Calculated properties

Task: estimate the r2SCAN meta-GGA result for Ir₂AlB₂ in I4/mmm.
Answer: average Ir Bader charge -1.47 e, average Al Bader charge 2.13 e and average B Bader charge 0.41 e

Q: What does HSE12s give for LaLu₂Cu in P4mm?
A: The electronic density of states near the Fermi level (within about 0.2 eV) is 1.205 states/eV per atom and the avg. Fermi velocity v_F is 2.451 10⁵ m/s.

Q: What does DFT (PBEsol) give for LuAlTa₂N₄O₂ in Fmm2?
A: The formation energy is -1.52 eV per atom.

Task: estimate the AM05 result for AgAuNiSn in P3m1 (pressurized to 5 GPa).
Answer: electronic density of states near the Fermi level (within about 0.2 eV) 0.391 states/eV per atom

Q: What does r²SCAN+rVV10 give for Al₂MoSe₄ in P1?
A: The volumetric mass density is 4.73 g/cm^3, the signed distance to the hull of all other phases (positive above) is 84 meV atom⁻¹ and the cohesive energy per atom is 4.26 eV per atom.

Q: What does r²SCAN+U shifted to the HSE06 gap give for TiTaO₄ in P2₁/c?
A: The computed energy difference ΔE (absorption onset minus band gap) is 0.49 eV, the energy at which direct absorption first reaches 10 per micrometre is 2.88 eV, the direct absorption coefficient at 589 nm is 0.58 per μm and the ideal solar cell efficiency for a 0.5 μm thick absorber with direct absorption only is 14.4 %.

Q: What does r²SCAN+rVV10 give for the RuGa₃ (111) surface in P4₂/mnm?
A: The WF is 4.42 eV.

Q: What does r2SCAN meta-GGA give for Ba₂Zn₂As₂O in C2/m?
A: The electronic part of the relative permittivity (ε_el) is 8.38, the ε_ion is 14.2, the index of refraction is 2.90, the Δn is 0.339, the electronic zero-frequency reflectivity R(0) is 0.237 and the electronic part of the polarisability (α_el) is 27.1 Å³ per formula unit.

Task: estimate the r2SCAN meta-GGA result for K2SrTh2Mo6O24 in P-1.
Answer: 4d orbital population per Mo atom (occupied states) 3.3, occupied Mo 4d band centre relative to the VBM -4.13 eV, 2p orbital population per O atom (occupied states) 4.8 and occupied O 2p band centre relative to the VBM -2.30 eV

Task: estimate the r2SCAN meta-GGA result for TbCr₂Si₂ in I4/mmm (remark: metallic, and in good metals electrons carry most of the heat).
Answer: K/μ 1.43, longitudinal wave speed c_L 5.62 km s⁻¹, shear wave velocity 3.38 km s⁻¹, Debye sound velocity v_D 3.74 km s⁻¹, T_Debye 433 K and minimum lattice thermal conductivity 1.0 W m⁻¹ K⁻¹

Task: estimate the r2SCAN meta-GGA result for CsH₂PO₂ in Pnma.
Answer: energy separation between the two highest valence bands 0.00 eV

Task: estimate the r2SCAN meta-GGA result for V₃AsN in Cmcm.
Answer: volumetric mass density 6.62 g/cm^3, signed distance to the hull of all other phases (positive above) 61 meV atom⁻¹, cohesive energy per atom 5.19 eV per atom and DOS at the Fermi level 0.60 per eV per atom

Q: What does r²SCAN+rVV10 with HSE06 band edges give for a vacant At site in K₈At₅Br₃ in R3̄m (9d site (0.5, 0, 0.5), growth conditions most favorable to the defect)?
A: The formation energy E_f of the defect with charge +1 for a Fermi level at the top of the valence band is -2.85 eV.

Q: What does r2SCAN meta-GGA give for the RuO₂/ZnO (0001̄) contact?
A: The interfacial energy is 1.68 J/m^2.

Task: estimate the r2SCAN meta-GGA result for LaPt₃Si in P4mm.
Answer: C11 221 GPa, C12 106 GPa, C13 130 GPa, C33 241 GPa, C44 67.7 GPa and C66 48.7 GPa

Task: estimate the r²SCAN+rVV10 result for 1T-SnSeS.
Answer: mean Bader basin volume V_Bader of Sn 15.6 Å3, mean Bader basin volume V_Bader of Se 30.3 Å3 and mean Bader basin volume V_Bader of S 28.1 Å3

Q: What does r2SCAN meta-GGA give for CaRuO₄ in P1̄?
A: The C44 is 34.5 GPa, the C55 is 41.2 GPa, the C66 is 49.5 GPa, the C14 is 2.7 GPa, the C15 is -15.4 GPa and the C16 is -9.4 GPa.

Task: estimate the r2SCAN meta-GGA result for Ni₂Pd₄GaSi₅ in Pmn2₁.
Answer: formation energy -0.50 eV per atom

Task: estimate the SG4 result for A15 V3Au in Pm-3n.
Answer: formation energy -0.09 eV per atom

Task: estimate the r²SCAN+rVV10 result for KGeBr₃ in P2₁/m.
Answer: computed bandgap energy 3.28 eV

Q: What does HISS give for the Li₅NBr₂ (010) surface in Immm (9.0 Å thick)?
A: The conduction band minimum below the vacuum level is 1.45 eV.

Q: What does r2SCAN meta-GGA give for Zr₄AuC₃ in P6₃/mmc?
A: The D(E_F) is 0.42 per eV per atom.

Q: What does r²SCAN+rVV10 give for Tl₃Bi₃USe₈ in R3̄m?
A: The U-projected spin moment magnitude from a calculation with spin-orbit coupling is 1.83 μ_B.

Q: What does r²SCAN+rVV10 give for RbIn3Br4 in Cmmm?
A: The shortest In–Br distance is 3.28 Å and the shortest Rb–Br distance is 3.34 Å.